According to PET-OMAD-S (machine-learned potential), LaAg5Te4 (C2/m) (remark: without LO-TO splitting) has a highest Γ-point phonon frequency of 152 1/cm. At the DFT (LDA) level, Ca3Al2GaSi2TaO14 (C2) (remark: doubtful: it includes the strain energy of another functional's geometry) shows an excess enthalpy over a mechanical mixture of P321 Ca₃Ga₃Si₂TaO₁₄ and P321 Ca₃Al₃Si₂TaO₁₄ of 0.425 meV per atom. At the r2SCAN+rVV10 level, La₄AuSeS₂ (P2/m) shows an average atomic basin volume of lanthanum from Bader analysis of 23.0 Å^3, an average atomic basin volume of gold from Bader analysis of 35.9 Å^3, an average atomic basin volume of selenium from Bader analysis of 32.4 Å^3 and an average atomic basin volume of sulfur from Bader analysis of 28.4 Å^3. At the DFT-r2SCAN level, barium metagermanate (BaGeO₃) (P1̄) shows an electron occupation of the 5p subshell per barium atom of 5.9, an occupied Ba 5p band center relative to the valence band maximum of -9.94 eV, an electron occupation of the 4s subshell per germanium atom of 0.5, an occupied Ge 4s band center relative to the valence band maximum of -6.54 eV, an electron occupation of the 4p subshell per germanium atom of 1.0 and an occupied Ge 4p band center relative to the valence band maximum of -3.44 eV. At the DFT-r2SCAN level, CuZrF6 (P-1) shows a 44 component of the elastic stiffness tensor in Voigt notation of 27.5 GPa, a 55 component of the elastic stiffness tensor in Voigt notation of 27.5 GPa, a 66 component of the elastic stiffness tensor in Voigt notation of 20.6 GPa, a 14 component of the elastic stiffness tensor in Voigt notation of 14.8 GPa, a 15 component of the elastic stiffness tensor in Voigt notation of 2.5 GPa and a 16 component of the elastic stiffness tensor in Voigt notation of 3.8 GPa. According to HSE06+SOC, electrons in Cu2BeGeTe4 (I-4) has a thermoelectric power at 600 K and a carrier density of 1e+18 cm⁻³ of -464 μV K⁻¹, a thermoelectric power at 600 K and a carrier density of 1e+19 cm⁻³ of -301 μV K⁻¹, a thermoelectric power at 600 K and a carrier density of 1e+20 cm⁻³ of -143 μV K⁻¹ and a thermoelectric power at 600 K and a carrier density of 1e+21 cm⁻³ of -59 μV K⁻¹. At the DFT-r2SCAN level, Sc₄W₂Ge₃C₃ (C2/c) shows a worst-axis resistivity scaling figure of merit ρ_0 × λ of 51.4 ×10⁻¹⁶ Ω m². At the r2SCAN+rVV10 and r2SCAN level, Se₂F (P1) shows an averaged LO-phonon energy E_LO of 21 meV.